formula & space group & functional & result \\
\hline
pilsenite (Bi4Te3) & - & SevenNet-0+D3(BJ) (machine-learned potential) & volume of the unit cell (hexagonal axes) 712.5 Å³; number of atoms in the cell 21 \\
monoclinic Rb3Mo2O8 & C2/c & r²SCAN+U & unit cell volume 1020 Å³; number of formula units Z 4 \\
γ-titanium monoaluminide & - & GGA-PBEsol & unit cell volume 31.53 Å³; number of atoms in the cell 2 \\
monoclinic MoNiIrSi2 & P2_1/m & r2SCAN meta-GGA & unit-cell volume 1053 Å³; number of atoms in the cell 80 \\
rhombohedral NaTaO2 & R3m & r2SCAN meta-GGA & cell volume (hexagonal axes, Z = 3) 131.2 Å³ \\
tetragonal Ti3MnIr2 & P4/mmm & r2SCAN meta-GGA & unit cell volume (6 atoms) 85.14 Å³ \\
CuPt-ordered Ga2AsSb & R3m & PET-OMat-S (machine-learned potential) & unit cell volume (hexagonal axes) 322.9 Å³; number of formula units Z 3 \\
tetragonal NaAlSi & P4/nmm & GGA-PBE & unit-cell volume 125.9 Å³; number of formula units Z 2 \\
CuTa2Se4 & F-43m & r²SCAN+rVV10 & unit-cell volume 1170 Å³; number of formula units Z 8; volume per atom 20.89 Å³ \\
monoclinic Co3In2O8 & C2/m & GGA-PBEsol & unit cell volume (26 atoms) 269.4 Å³ \\
Rb3NiO4 & I-42m & r2SCAN meta-GGA & volume of the conventional unit cell (Z = 2) 325.3 Å³; volume per atom 20.33 Å³ \\
monoclinic WNiPt & C2/c & r2SCAN meta-GGA & volume of the unit cell 330.2 Å³; number of formula units Z 8; volume per atom 13.76 Å³ \\
tetragonal BaVIr5P2 & P4/mmm & r2SCAN meta-GGA & cell volume (9 atoms) 153.3 Å³; volume per atom 17.03 Å³ \\
Si2CGe & P-6m2 & r²SCAN+rVV10 & unit cell volume 83.35 Å³; number of formula units Z 1; volume per atom 20.84 Å³ \\
rhombohedral RbNpS2 & R-3m & r²SCAN+rVV10 & conventional cell volume (hexagonal axes, Z = 3) 344.0 Å³; volume per atom 28.67 Å³ \\
hexagonal CaPd5 & P6/mmm & PET-OMAD-S (machine-learned potential) & conventional cell volume (6 atoms) 105.0 Å³; volume per atom 17.50 Å³ \\
cubic AcRuO3 & Pm-3m & r2SCAN meta-GGA & volume of the conventional unit cell 64.65 Å³; number of atoms in the cell 5 \\
rhombohedral BaNi3 & R-3m & r2SCAN meta-GGA & cell volume (hexagonal axes, 12 atoms) 230.3 Å³ \\
orthorhombic SnGeO4 & Cmmm & GGA-PBE & unit cell volume (12 atoms) 137.8 Å³ \\
orthorhombic B3As2Sb & Imm2 & GGA-PBEsol & unit cell volume 179.7 Å³; number of formula units Z 2; volume per atom 14.97 Å³ \\
tetragonal BaV2As2 & I4/mmm & GGA-PBEsol & cell volume V (Z = 2) 203.5 Å³ \\
CaNiIr2Ga4 & R-3m & r2SCAN meta-GGA & volume of the conventional unit cell (hexagonal axes) 398.2 Å³; number of formula units Z 3; volume per atom 16.59 Å³ \\
orthorhombic AgCu2MnSe4 & Ama2 & GGA-PBEsol & volume of the conventional unit cell 674.1 Å³; number of formula units Z 4 \\
tetragonal MoWIr4Si2 & P4/mmm & r2SCAN meta-GGA & unit-cell volume 111.1 Å³; number of formula units Z 1; volume per atom 13.89 Å³ \\
tetragonal K2AuAlI6 & P4/mmm & PET-OMAD-S (machine-learned potential) & cell volume 366.2 Å³; number of formula units Z 1 \\
LaYAl2O6 & P4/mmm & MACE-MPA-0+D3(BJ) (machine-learned potential) & unit cell volume 104.7 Å³; number of atoms in the cell 10 \\
orthorhombic YMoC2 & Pnma & r2SCAN meta-GGA & cell volume 208.3 Å³; number of atoms in the cell 16 \\
orthorhombic Sc6Ru5Ir & Immm & r2SCAN meta-GGA & volume of the unit cell (24 atoms) 391.4 Å³ \\
CaPd2As2 & I4/mmm & r2SCAN meta-GGA & volume of the unit cell (Z = 2) 189.1 Å³ \\
rhombohedral Fe4GeSi3 & R3 & PET-OMat-S (machine-learned potential) & volume of the unit cell (hexagonal axes) 272.9 Å³; number of atoms in the cell 24; volume per atom 11.37 Å³ \\
orthorhombic SiO2 (silicon(IV) oxide) & Pna2_1 & Tersoff (force field) & cell volume (12 atoms) 189.0 Å³ \\
cubic CuSe (cupric selenide) & F-43m & r²SCAN+rVV10 & cell volume 158.8 Å³; number of formula units Z 4 \\